Calculated properties

At the r²SCAN level, intermetallic Nb$_{4}$Mo$_{3}$Rh [No. 47] shows a Nb 4d PDOS at E$_{F}$ (states/eV/Nb atom) of 0.44, a Mo 4d PDOS at E$_{F}$ (states/eV/Mo atom) of 0.71 and a Rh 4d PDOS at E$_{F}$ (states/eV/Rh atom) of 0.63.

According to r²SCAN, intermetallic NiRu$_{2}$Ir$_{3}$ [No. 12] has a Ni 3d PDOS at E$_{F}$ (states/eV/Ni atom) of 0.87, a Ru 4d PDOS at E$_{F}$ (states/eV/Ru atom) of 0.90 and an Ir 5d PDOS at E$_{F}$ (states/eV/Ir atom) of 0.76.

According to r2SCAN+rVV10, La$_{8}$PtP$_{3}$Te$_{4}$ [No. 166] has a La 5d PDOS at E$_{F}$ (states/eV/La atom) of 0.66, a La 4f PDOS at E$_{F}$ (states/eV/La atom) of 0.066, a Pt 5d PDOS at E$_{F}$ (states/eV/Pt atom) of 0.087, a P 3p PDOS at E$_{F}$ (states/eV/P atom) of 0.058, a Te 5s PDOS at E$_{F}$ (states/eV/Te atom) of 0.004 and a Te 5p PDOS at E$_{F}$ (states/eV/Te atom) of 0.056.

According to r²SCAN, intermetallic Mn$_{2}$Co$_{3}$Zn$_{3}$ [No. 47] has a Mn 3d PDOS at E$_{F}$ (states/eV/Mn atom) of 0.24, a Co 3d PDOS at E$_{F}$ (states/eV/Co atom) of 0.31 and a Zn 3d PDOS at E$_{F}$ (states/eV/Zn atom) of 0.008.

According to r²SCAN, intermetallic SrMgPdGa$_{2}$ [No. 44] has a Sr 4d PDOS at E$_{F}$ (states/eV/Sr atom) of 0.63, a Pd 4d PDOS at E$_{F}$ (states/eV/Pd atom) of 0.21, a Ga 4s PDOS at E$_{F}$ (states/eV/Ga atom) of 0.049 and a Ga 4p PDOS at E$_{F}$ (states/eV/Ga atom) of 0.64.

According to r²SCAN, intermetallic Sc$_{2}$Fe$_{3}$Co [No. 166] has a Sc 3d PDOS at E$_{F}$ (states/eV/Sc atom) of 0.19, a Fe 3d PDOS at E$_{F}$ (states/eV/Fe atom) of 0.29 and a Co 3d PDOS at E$_{F}$ (states/eV/Co atom) of 0.16.

According to r²SCAN, intermetallic MgNi$_{4}$Al$_{3}$ [No. 123] has a Ni 3d PDOS at E$_{F}$ (states/eV/Ni atom) of 0.52 and an Al 3p PDOS at E$_{F}$ (states/eV/Al atom) of 0.25.

According to r²SCAN, intermetallic Au$_{10}$Al$_{2}$Bi [No. 69] has an Au 5d PDOS at E$_{F}$ (states/eV/Au atom) of 0.076, an Al 3p PDOS at E$_{F}$ (states/eV/Al atom) of 0.29, a Bi 6s PDOS at E$_{F}$ (states/eV/Bi atom) of 0.011 and a Bi 6p PDOS at E$_{F}$ (states/eV/Bi atom) of 0.85.

According to r²SCAN, intermetallic La$_{4}$IrGa$_{12}$ [No. 229] has a La 5d PDOS at E$_{F}$ (states/eV/La atom) of 0.38, a La 4f PDOS at E$_{F}$ (states/eV/La atom) of 0.10, an Ir 5d PDOS at E$_{F}$ (states/eV/Ir atom) of 0.47, a Ga 4s PDOS at E$_{F}$ (states/eV/Ga atom) of 0.057 and a Ga 4p PDOS at E$_{F}$ (states/eV/Ga atom) of 0.24.

At the r2SCAN+rVV10 level, mercury sulfide (HgS) [No. 136] shows a Hg 5d PDOS at E$_{F}$ (states/eV/Hg atom) of 0.001 and a S 3p PDOS at E$_{F}$ (states/eV/S atom) of 0.003.

According to r²SCAN, intermetallic Ti$_{5}$Fe$_{4}$Cu [No. 123] has a Ti 3d PDOS at E$_{F}$ (states/eV/Ti atom) of 0.52, a Fe 3d PDOS at E$_{F}$ (states/eV/Fe atom) of 0.42 and a Cu 3d PDOS at E$_{F}$ (states/eV/Cu atom) of 0.20.

According to r²SCAN, ZrMo [Imma] has a Zr 4d PDOS at E$_{F}$ (states/eV/Zr atom) of 0.77 and a Mo 4d PDOS at E$_{F}$ (states/eV/Mo atom) of 0.81.

At the r²SCAN level, NbSiSb [No. 129] shows a Nb 4d PDOS at E$_{F}$ (states/eV/Nb atom) of 0.35, a Si 3p PDOS at E$_{F}$ (states/eV/Si atom) of 0.035, a Sb 5s PDOS at E$_{F}$ (states/eV/Sb atom) of 0.005 and a Sb 5p PDOS at E$_{F}$ (states/eV/Sb atom) of 0.061.

According to r2SCAN+U, vanadium molybdenum oxide (V$_{2}$MoO$_{6}$) [No. 136] has a V 3d PDOS at E$_{F}$ (states/eV/V atom) of 0.44, a Mo 4d PDOS at E$_{F}$ (states/eV/Mo atom) of 0.37 and an O 2p PDOS at E$_{F}$ (states/eV/O atom) of 0.049.

According to r²SCAN, yttrium zinc aluminum germanide (Y$_{3}$ZnAl$_{3}$Ge$_{2}$) [No. 189] has an Y 4d PDOS at E$_{F}$ (states/eV/Y atom) of 0.59, a Zn 3d PDOS at E$_{F}$ (states/eV/Zn atom) of 0.020, an Al 3p PDOS at E$_{F}$ (states/eV/Al atom) of 0.18, a Ge 4s PDOS at E$_{F}$ (states/eV/Ge atom) of 0.008 and a Ge 4p PDOS at E$_{F}$ (states/eV/Ge atom) of 0.22.

At the r²SCAN level, RhPt4Cu7 [P-3m1] shows a Rh 4d PDOS at E$_{F}$ (states/eV/Rh atom) of 1.49, a Pt 5d PDOS at E$_{F}$ (states/eV/Pt atom) of 0.50 and a Cu 3d PDOS at E$_{F}$ (states/eV/Cu atom) of 0.14.

At the r²SCAN level, HfZrCoCu [Amm2] shows a Hf 5d PDOS at E$_{F}$ (states/eV/Hf atom) of 0.65, a Zr 4d PDOS at E$_{F}$ (states/eV/Zr atom) of 0.87, a Co 3d PDOS at E$_{F}$ (states/eV/Co atom) of 0.33 and a Cu 3d PDOS at E$_{F}$ (states/eV/Cu atom) of 0.099.

According to r²SCAN, manganese platinum antimonide (MnPt$_{3}$Sb$_{8}$) [No. 148] has a Mn 3d PDOS at E$_{F}$ (states/eV/Mn atom) of 0.13, a Pt 5d PDOS at E$_{F}$ (states/eV/Pt atom) of 0.057, a Sb 5s PDOS at E$_{F}$ (states/eV/Sb atom) of 0.016 and a Sb 5p PDOS at E$_{F}$ (states/eV/Sb atom) of 0.19.

According to r²SCAN, intermetallic Y$_{8}$RuAl$_{3}$ [No. 186] has an Y 4d PDOS at E$_{F}$ (states/eV/Y atom) of 0.85, a Ru 4d PDOS at E$_{F}$ (states/eV/Ru atom) of 0.37 and an Al 3p PDOS at E$_{F}$ (states/eV/Al atom) of 0.34.

According to r²SCAN, iridium aluminum boride (Ir$_{2}$AlB$_{2}$) [No. 139] has an Ir 5d PDOS at E$_{F}$ (states/eV/Ir atom) of 0.66, an Al 3p PDOS at E$_{F}$ (states/eV/Al atom) of 0.24 and a B 2p PDOS at E$_{F}$ (states/eV/B atom) of 0.13.

According to r²SCAN, magnesium ruthenium silicide (MgRu$_{2}$Si) [No. 63] has a Ru 4d PDOS at E$_{F}$ (states/eV/Ru atom) of 0.59 and a Si 3p PDOS at E$_{F}$ (states/eV/Si atom) of 0.13.

At the r²SCAN level, intermetallic Ti$_{3}$Al$_{5}$ [No. 47] shows a Ti 3d PDOS at E$_{F}$ (states/eV/Ti atom) of 1.04 and an Al 3p PDOS at E$_{F}$ (states/eV/Al atom) of 0.13.

According to r²SCAN, intermetallic Y$_{3}$Sc$_{2}$Ag$_{3}$ [No. 71] has an Y 4d PDOS at E$_{F}$ (states/eV/Y atom) of 0.98, a Sc 3d PDOS at E$_{F}$ (states/eV/Sc atom) of 1.30 and an Ag 4d PDOS at E$_{F}$ (states/eV/Ag atom) of 0.060.

According to r²SCAN, intermetallic HfTi [No. 63] has a Hf 5d PDOS at E$_{F}$ (states/eV/Hf atom) of 0.64 and a Ti 3d PDOS at E$_{F}$ (states/eV/Ti atom) of 0.89.

At the r²SCAN level, V4W5Cr [P4/mmm] shows a V 3d PDOS at E$_{F}$ (states/eV/V atom) of 0.60, a W 5d PDOS at E$_{F}$ (states/eV/W atom) of 0.39 and a Cr 3d PDOS at E$_{F}$ (states/eV/Cr atom) of 0.38.

At the r²SCAN level, intermetallic V$_{2}$CuAl [No. 11] shows a V 3d PDOS at E$_{F}$ (states/eV/V atom) of 0.81, a Cu 3d PDOS at E$_{F}$ (states/eV/Cu atom) of 0.084 and an Al 3p PDOS at E$_{F}$ (states/eV/Al atom) of 0.20.

At the r²SCAN level, intermetallic Zn$_{12}$InGa$_{7}$ [No. 166] shows a Zn 3d PDOS at E$_{F}$ (states/eV/Zn atom) of 0.009, an In 5s PDOS at E$_{F}$ (states/eV/In atom) of 0.17, an In 5p PDOS at E$_{F}$ (states/eV/In atom) of 0.29, a Ga 4s PDOS at E$_{F}$ (states/eV/Ga atom) of 0.10 and a Ga 4p PDOS at E$_{F}$ (states/eV/Ga atom) of 0.34.

According to r²SCAN, tungsten arsenide (WAs$_{2}$) [No. 36] has a W 5d PDOS at E$_{F}$ (states/eV/W atom) of 0.40, an As 4s PDOS at E$_{F}$ (states/eV/As atom) of 0.007 and an As 4p PDOS at E$_{F}$ (states/eV/As atom) of 0.049.

According to r²SCAN, intermetallic HfCu$_{2}$Zn$_{10}$ [No. 69] has a Hf 5d PDOS at E$_{F}$ (states/eV/Hf atom) of 0.91, a Cu 3d PDOS at E$_{F}$ (states/eV/Cu atom) of 0.076 and a Zn 3d PDOS at E$_{F}$ (states/eV/Zn atom) of 0.007.

At the r2SCAN+U level, strontium cobalt oxide (Sr$_{3}$Co$_{2}$O$_{6}$) [No. 5] shows a Sr 4d PDOS at E$_{F}$ (states/eV/Sr atom) of 0.005, a Co 3d PDOS at E$_{F}$ (states/eV/Co atom) of 0.12 and an O 2p PDOS at E$_{F}$ (states/eV/O atom) of 0.077.

According to r²SCAN, intermetallic SrIrIn$_{6}$ [No. 123] has a Sr 4d PDOS at E$_{F}$ (states/eV/Sr atom) of 0.26, an Ir 5d PDOS at E$_{F}$ (states/eV/Ir atom) of 0.34, an In 5s PDOS at E$_{F}$ (states/eV/In atom) of 0.041 and an In 5p PDOS at E$_{F}$ (states/eV/In atom) of 0.27.

At the r²SCAN level, intermetallic Ba$_{3}$RhAu [No. 11] shows a Ba 5d PDOS at E$_{F}$ (states/eV/Ba atom) of 0.46, a Rh 4d PDOS at E$_{F}$ (states/eV/Rh atom) of 0.13 and an Au 5d PDOS at E$_{F}$ (states/eV/Au atom) of 0.016.